Within r2SCAN+rVV10 and r2SCAN, strontium aluminum telluride (SrAl2Te4) (space group No. 97) (remark: signs depend on the cell's orientation) is found to have a piezoelectric coefficient e14 of -0.08 C/m2. barium calcium borate fluoride (BaCa(BO3)F) (space group No. 8) was studied in r²SCAN (remark: signs depend on the cell's orientation), where its piezoelectric coefficient e11 equals 0.33 C/m2, its piezoelectric coefficient e12 equals 0.08 C/m2, its piezoelectric coefficient e13 equals -0.33 C/m2, its piezoelectric coefficient e15 equals 0.14 C/m2, its piezoelectric coefficient e24 equals 0.20 C/m2 and its piezoelectric coefficient e26 equals 0.71 C/m2.